{"formula": "Cl3Mn3N", "sg": "Pm-3m", "xc": "DFT-PBEsol", "volume of the unit cell [Å³]": 112.2, "number of atoms in the cell": 7}
{"formula": "Cl6HgNa2Pb", "sg": "R3", "xc": "PET-MAD-S 1.6 (machine-learned potential)", "volume of the unit cell (hexagonal axes, Z = 3) [Å³]": 808.8}
{"formula": "LaRh2AsP", "sg": "P4/nmm", "xc": "DFT-r2SCAN", "volume of the unit cell (Z = 2) [Å³]": 177.5, "volume per atom [Å³]": 17.75}
{"formula": "BaPtSi3", "sg": "I4mm", "xc": "DFT-r2SCAN", "volume of the unit cell (10 atoms) [Å³]": 197.3}
{"formula": "cubic BaO3Sn", "sg": "Pm-3m", "xc": "DFT (LDA)", "volume of the unit cell (Z = 1) [Å³]": 68.69, "volume per atom [Å³]": 13.74}
{"formula": "CGe2PbSi6", "sg": "Cm", "xc": "DFT-r2SCAN", "volume of the unit cell (20 atoms) [Å³]": 392.0, "volume per atom [Å³]": 19.60}
{"formula": "C6H8FNTe2", "sg": "P41", "xc": "rVV10", "volume of the unit cell (72 atoms) [Å³]": 826.9}
{"formula": "CdMnSe2", "sg": "Pm", "xc": "DFT-PBEsol", "volume of the unit cell (Z = 1) [Å³]": 103.1, "volume per atom [Å³]": 25.76}